{"formula": "C₉H₁₁NO₅S", "sg": "P2₁, No. 4", "xc": "r²SCAN+rVV10", "electrons per atom (filled shells, C 2p)": 2.8, "band centre from the valence band top (filled shells, C 2p) [eV]": -4.29, "electrons per atom (filled shells, H 1s)": 0.6, "band centre from the valence band top (filled shells, H 1s) [eV]": -5.58, "electrons per atom (filled shells, O 2p)": 4.8, "band centre from the valence band top (filled shells, O 2p) [eV]": -3.03}
{"formula": "Fe2 Pt5 Rh5", "sg": "C2/m, No. 12", "xc": "r2SCAN", "electrons per atom (filled shells, Fe 3d)": 6.4, "band centre from the Fermi level (filled shells, Fe 3d) [eV]": -3.80, "electrons per atom (filled shells, Rh 4d)": 8.2, "band centre from the Fermi level (filled shells, Rh 4d) [eV]": -2.78, "electrons per atom (filled shells, Pt 5d)": 8.9, "band centre from the Fermi level (filled shells, Pt 5d) [eV]": -3.78}
{"formula": "As3 La2 Ni4 Pt1", "sg": "P4̄m2, No. 115", "xc": "r2SCAN", "electrons per atom (filled shells, Pt 5d)": 9.1, "band centre from the Fermi level (filled shells, Pt 5d) [eV]": -3.28, "electrons per atom (filled shells, As 4s)": 1.6, "band centre from the Fermi level (filled shells, As 4s) [eV]": -11.75, "electrons per atom (filled shells, As 4p)": 3.8, "band centre from the Fermi level (filled shells, As 4p) [eV]": -4.08}
{"formula": "Ag4 Cl2 Te1", "sg": "Cc, No. 9", "xc": "r²SCAN+rVV10", "electrons per atom (filled shells, Cl 3p)": 5.6, "band centre from the valence band top (filled shells, Cl 3p) [eV]": -3.52}
{"formula": "Cd1 O6 Te1 Ti1", "sg": "P3̄1c, No. 163", "xc": "r2SCAN", "electrons per atom (filled shells, Cd 4d)": 9.9, "band centre from the valence band top (filled shells, Cd 4d) [eV]": -5.78, "electrons per atom (filled shells, Ti 3d)": 1.9, "band centre from the valence band top (filled shells, Ti 3d) [eV]": -2.90, "electrons per atom (filled shells, Te 5s)": 0.7, "band centre from the valence band top (filled shells, Te 5s) [eV]": -9.10}
{"formula": "Fe1 Rh1 Ta4", "sg": "P4/mcc, No. 124", "xc": "r2SCAN", "electrons per atom (filled shells, Ta 5d)": 4.0, "band centre from the Fermi level (filled shells, Ta 5d) [eV]": -2.17, "electrons per atom (filled shells, Fe 3d)": 6.8, "band centre from the Fermi level (filled shells, Fe 3d) [eV]": -2.36, "electrons per atom (filled shells, Rh 4d)": 8.2, "band centre from the Fermi level (filled shells, Rh 4d) [eV]": -3.54}
{"formula": "Ag6 F12 Th1", "sg": "R3̄, No. 148", "xc": "r2SCAN", "electrons per atom (filled shells, Ag 4d)": 9.7, "band centre from the Fermi level (filled shells, Ag 4d) [eV]": -1.66, "electrons per atom (filled shells, Th 6d)": 1.1, "band centre from the Fermi level (filled shells, Th 6d) [eV]": -5.13, "electrons per atom (filled shells, Th 5f)": 0.6, "band centre from the Fermi level (filled shells, Th 5f) [eV]": -4.24}
{"formula": "Ge1 La2 Pd1", "sg": "P2₁/m, No. 11", "xc": "r2SCAN", "electrons per atom (filled shells, Ge 4s)": 1.4, "band centre from the Fermi level (filled shells, Ge 4s) [eV]": -8.12, "electrons per atom (filled shells, Ge 4p)": 3.0, "band centre from the Fermi level (filled shells, Ge 4p) [eV]": -1.79}
{"formula": "UCl₃·7H₂O", "sg": "P1̄, No. 2", "xc": "r²SCAN+rVV10", "electrons per atom (filled shells, H 1s)": 0.4, "band centre from the valence band top (filled shells, H 1s) [eV]": -10.72, "electrons per atom (filled shells, Cl 3p)": 5.6, "band centre from the valence band top (filled shells, Cl 3p) [eV]": -4.80}
{"formula": "La(CO₃)(OH)", "sg": "P2₁2₁2₁, No. 19", "xc": "r2SCAN", "electrons per atom (filled shells, C 2p)": 1.4, "band centre from the valence band top (filled shells, C 2p) [eV]": -5.67, "electrons per atom (filled shells, O 2p)": 4.7, "band centre from the valence band top (filled shells, O 2p) [eV]": -2.45}
{"formula": "Cl6 Na3 Tl1", "sg": "C2, No. 5", "xc": "r²SCAN+rVV10", "electrons per atom (filled shells, Tl 6s)": 1.0, "band centre from the valence band top (filled shells, Tl 6s) [eV]": -5.24, "electrons per atom (filled shells, Tl 6p)": 1.3, "electrons per atom (filled shells, Cl 3p)": 5.6, "band centre from the valence band top (filled shells, Cl 3p) [eV]": -0.93}
{"formula": "Ni1 Pt4 V5", "sg": "P4/mmm, No. 123", "xc": "r2SCAN", "electrons per atom (filled shells, V 3d)": 3.9, "band centre from the Fermi level (filled shells, V 3d) [eV]": -1.87, "electrons per atom (filled shells, Ni 3d)": 8.8, "band centre from the Fermi level (filled shells, Ni 3d) [eV]": -2.49, "electrons per atom (filled shells, Pt 5d)": 8.8, "band centre from the Fermi level (filled shells, Pt 5d) [eV]": -4.37}
{"formula": "Cd1 Hg1 Po2", "sg": "R3m, No. 160", "xc": "r²SCAN+rVV10", "electrons per atom (filled shells, Hg 5d)": 10, "band centre from the Fermi level (filled shells, Hg 5d) [eV]": -6.97, "electrons per atom (filled shells, Cd 4d)": 10, "band centre from the Fermi level (filled shells, Cd 4d) [eV]": -8.73, "electrons per atom (filled shells, Po 6p)": 4.9, "band centre from the Fermi level (filled shells, Po 6p) [eV]": -2.18}
{"formula": "Ce1 Rb1 S4 Si1", "sg": "P2₁, No. 4", "xc": "r²SCAN+rVV10", "electrons per atom (filled shells, Rb 4p)": 6.0, "band centre from the valence band top (filled shells, Rb 4p) [eV]": -11.34, "electrons per atom (filled shells, Ce 5d)": 1.7, "electrons per atom (filled shells, Ce 4f)": 1.2, "band centre from the valence band top (filled shells, Ce 4f) [eV]": -0.30, "electrons per atom (filled shells, Si 3p)": 2.2}
{"formula": "Al1 Ca1 Cu1 La1", "sg": "F4̄3m, No. 216", "xc": "r2SCAN", "electrons per atom (filled shells, La 5d)": 2.6, "band centre from the Fermi level (filled shells, La 5d) [eV]": -1.70, "electrons per atom (filled shells, La 4f)": 0.1, "band centre from the Fermi level (filled shells, La 4f) [eV]": -1.01, "electrons per atom (filled shells, Cu 3d)": 9.8, "band centre from the Fermi level (filled shells, Cu 3d) [eV]": -2.55}
{"formula": "Co2CrS4", "sg": "Imma", "xc": "r2SCAN", "electrons per atom (filled shells, Co 3d)": 7.5, "band centre from the valence band top (filled shells, Co 3d) [eV]": -2.35, "electrons per atom (filled shells, Cr 3d)": 4.7, "band centre from the valence band top (filled shells, Cr 3d) [eV]": -2.47, "electrons per atom (filled shells, S 3p)": 4.7, "band centre from the valence band top (filled shells, S 3p) [eV]": -3.82}